Computed values

Sn primary knock-on atom in GaAs strained by −1.5% by VASP (LDA) → minimum recoil energy for displacement 13.1 eV, threshold electron energy Eth for atomic displacement 483 keV, formation energy of the Frenkel defect 5.27 eV, relaxation volume of the defect pair -4.16 Å3
Si recoil in +2.5%-strained Si by PBEsol Born-Oppenheimer dynamics → minimum recoil energy for displacement 7.92 eV